Simulation summary

| compound | symmetry | theory | result |
|---|---|---|---|
| Mg2TlCd | F-43m | PBEsol+D3(BJ)-ATM | cell volume V 350.1 Å³; number of atoms in the cell 16; volume per atom 21.88 Å³ |
| Li5ZnCu | C2 | DFT-PBEsol | cell volume V 207.9 Å³; number of formula units Z 2 |
| Mo-Al compound Mo3Al | Immm | optB88-vdW | cell volume V 125.6 Å³; number of formula units Z 2 |
| Be2SiON2 | Cmc21 | DFT-r2SCAN | cell volume V (24 atoms) 188.9 Å³ |
| barium thorium oxide (Ba2ThO4) | Pbam | DFT-r2SCAN | cell volume V 270.5 Å³; number of atoms in the cell 14 |
| Rb2I3BrF2 | I4mm | HISS | cell volume V 554.0 Å³; number of atoms in the cell 16; volume per atom 34.63 Å³ |
| Ti3C2Sn MAX phase | P63/mmc | HISS | cell volume V 154.8 Å³; number of formula units Z 2 |
| barium iridium tantalum selenide (Ba2IrTaSe6) | P-3m1 | r2SCAN+rVV10 | cell volume V (Z = 1) 259.4 Å³ |
| TiAl | P63/mmc | DFT-PBEsol | cell volume V (4 atoms) 65.05 Å³ |
| MnGaGeO5 | Pnnm | r2SCAN+U | cell volume V (32 atoms) 406.7 Å³ |
| Ga2AlNP2 | Imm2 | PET-MAD-S 1.6 (machine-learned potential) | cell volume V 200.3 Å³; number of formula units Z 2 |
| HgSnSTe | P4/mmm | PET-OMat-S (machine-learned potential) | cell volume V 110.7 Å³; number of atoms in the cell 4 |
| calcite-type scandium orthoborate | R-3c | DFT-PBEsol | cell volume V (hexagonal axes) 299.3 Å³; number of formula units Z 6 |
| iron palladium nitride (Fe12Pd4N3) | P4/mmm | DFT-r2SCAN | cell volume V (19 atoms) 222.5 Å³; volume per atom 11.71 Å³ |
| tin zinc selenide (Sn3ZnSe4) | Amm2 | vdW-DF2 | cell volume V (Z = 2) 502.5 Å³ |
| Co-Al compound CoAl4 | I4/m | DFT-PBEsol | cell volume V 139.3 Å³; number of atoms in the cell 10 |
| yttrium iridium silicide (Y2Ir3Si5) | Ibam | DFT-r2SCAN | cell volume V (40 atoms) 660.0 Å³ |
| magnesium cadmium zinc sulfide (MgCdZn2S4) | Cm | PET-OMat-S (machine-learned potential) | cell volume V 357.7 Å³; number of formula units Z 2 |
| CaC2N2Se2 | C2/c | DFT-r2SCAN | cell volume V 529.6 Å³; number of formula units Z 4 |
| ordered Cd0.75Zn0.25Te | Pmm2 | DFT-PBEsol | cell volume V (8 atoms) 259.9 Å³ |
| titanium ruthenium rhodium germanide (TiRuRhGe) | F-43m | MACE-MPA-0 (machine-learned potential) | cell volume V 226.5 Å³; number of atoms in the cell 16; volume per atom 14.15 Å³ |
| magnesium tin bromide (MgSnBr6) | R-3 | DFT-PBEsol | cell volume V (hexagonal axes) 673.1 Å³; number of formula units Z 3 |
| copper trifluoride | Fd-3m | DFT-r2SCAN | cell volume V 984.3 Å³; number of atoms in the cell 64 |
| BeZn2STe2 | Imm2 | DFT-PBEsol | cell volume V 274.2 Å³; number of atoms in the cell 12 |
| SnBi2 | C2/m | r2SCAN+rVV10 | cell volume V (12 atoms) 382.2 Å³ |
| Na2SnI3Cl | Amm2 | DFT-HSE06 | cell volume V (Z = 2) 514.4 Å³; volume per atom 36.74 Å³ |
| molybdenum carbide (Mo3C2) | P4/mbm | PET-MAD-S 1.6 (machine-learned potential) | cell volume V 109.1 Å³; number of formula units Z 2 |
| manganese dibromide | P-3m1 | vdW-DF3-opt2 | cell volume V (3 atoms) 77.94 Å³; volume per atom 25.98 Å³ |
| Mg-Zn compound Mg5Zn6 | P3m1 | DFT-r2SCAN | cell volume V 565.6 Å³; number of atoms in the cell 33 |
| Hf-Ti-Pd-Cu compound HfTiPdCu | P4mm | DFT-r2SCAN | cell volume V (Z = 1) 64.40 Å³ |
| In2Ge2O5 | P-3m1 | rev-vdW-DF2 | cell volume V 122.8 Å³; number of atoms in the cell 9 |
| half-Heusler YPdSb | F-43m | TPSS | cell volume V (Z = 4) 283.6 Å³ |